Within PBEsol, Nb4V3Mo2 (P-3m1) is found to have a DOS within ~0.2 eV of E$_F$ of 1.115 states/eV per atom, a G$_H$ of 49.08 GPa, an isotropic Young's modulus in the Voigt–Reuss–Hill (VRH) scheme of 136.3 GPa, a C$_{11}$ of 265.8 GPa, a C$_{12}$ of 165.1 GPa and a C$_{13}$ of 176.0 GPa.
Within r²SCAN + SOC, n-type carriers in Cu$_4$TiSe$_4$ (#121) (remark: The undoped crystal's own electrons and holes change the coefficient by 10 μV/K or more up to 10¹⁸ per cm³ at 900 K, and the second set's often at heavier doping and lower temperature too. Those values hang on the gap, and on giving electrons and holes the same relaxation time. r2SCAN usually makes a gap too narrow. HSE06 gives these bands a gap of 2.05 eV) is found to have a maximum power factor divided by relaxation time at room temperature of 12 ×10¹⁰ W/(m K² s), a maximum power factor divided by relaxation time at 600 K of 26 ×10¹⁰ W/(m K² s) and a maximum power factor divided by relaxation time at 900 K of 38 ×10¹⁰ W/(m K² s).
Within HSE06, Li3UN3 (P-31m) is found to have a theoretical minimum direct band gap of 3.11 eV, a theoretical energy gap including spin-orbit interaction of 2.41 eV, a crystallographic density D$_x$ of 6.27 g/cc and an energy above the convex hull of competing phases of 164 meV/atom.
(NH$_4$)$_2$Zn$_2$P$_6$O$_{18}$·8H$_2$O (#2) was studied in HSE06, where its theoretical band-gap energy equals 6.99 eV.
Nb4ZnB (P4/mcc) was studied in r2SCAN, where its density of states at the Fermi energy equals 0.71 per eV per atom.
Within r2SCAN, SmRhSi$_3$ (#107) is found to have an enthalpy of formation of -0.83 eV per atom.
Within r²SCAN+rVV10, C$_4$H$_8$AgBF$_4$S$_2$ (#2) is found to have a ΔE$_{hull}$ of 27 meV/atom, a cohesive energy of 4.32 eV per atom and a crystallographic density D$_x$ of 2.43 g/cc.
Within r²SCAN + SOC, free holes in WO(P$_2$O$_7$) (#12) (remark: The holes are so heavy that they may hop rather than move in bands, which the calculation assumes) is found to have a Seebeck coefficient at 900 K and a carrier concentration of 1e+18 cm⁻³ of 779 μV K⁻¹, a Seebeck coefficient at 900 K and a carrier concentration of 1e+19 cm⁻³ of 581 μV K⁻¹, a Seebeck coefficient at 900 K and a carrier concentration of 1e+20 cm⁻³ of 382 μV K⁻¹ and a Seebeck coefficient at 900 K and a carrier concentration of 1e+21 cm⁻³ of 177 μV K⁻¹.
Within strained cells' stresses (r²SCAN+rVV10), Au$_3$Ge$_5$P$_6$ (#217) (temperature: 900, bands: hse06, carriers: electrons, doping: 19) is found to have an AMSET input longitudinal modulus of 146 GPa.
Within r2SCAN, NiPd$_4$Al$_5$ (#123) is found to have an electron-phonon resistivity at 300 K of 8.0 micro-ohm cm.
Electrons in BeSO4 (I-4) was studied in HSE06 + SOC, where its Seebeck coefficient at 600 K and a carrier concentration of 1e+18 cm⁻³ equals -514 μV K⁻¹, its Seebeck coefficient at 600 K and a carrier concentration of 1e+19 cm⁻³ equals -318 μV K⁻¹ and its Seebeck coefficient at 600 K and a carrier concentration of 1e+20 cm⁻³ equals -139 μV K⁻¹.
Within r²SCAN+rVV10 with HSE06 band edges, S vacancy in 3R-MoSeS (R3m) is found to have a 0–0 transition energy for hole capture starting from charge state -1 of 0.88 eV, a relaxation energy for hole capture in charge state -1 of 0.07 eV, a peak emission energy E$_{em}$ for hole capture at charge -1 (if radiative) of 0.82 eV and an emission bandwidth at room temperature for hole capture by a center of charge -1 of 0.14 eV.